Computed values

Calculations on 1T-vanadium(IV) selenide [#164] with HSEsol yield a magnetic moment of 1.03 μB per formula unit.

With DFT-PBEsol, we obtain for MgMnPt₄Au₂N₂ [#139] (remark: not the ground state) a total magnetization per formula unit of 3.55 μB.

With DFT-HSE06, we obtain for La₂Co₂O₅ [#46] a total spin moment of 0.00 μB/formula unit.

With r²SCAN+U, we obtain for SrCo₄O₈ [#12] a magnetic moment of 0.00 μB per formula unit.

Calculations on La3Co2N6 [I4/mmm] with DFT-r2SCAN (remark: another spin order may be lower) yield a total spin moment of 3.04 μB per formula unit.

Calculations on Ti₅NbMn₆ [#71] with DFT-r2SCAN yield a net moment of 4.19 μB/formula unit.

Calculations on beta-zirconium chloronitride with r²SCAN+rVV10 yield a magnetic moment of 0.00 μB per formula unit.

With DFT-r2SCAN, we obtain for SiC₂ (silicon dicarbide) [#131] a net magnetic moment of 0.00 μB per formula unit.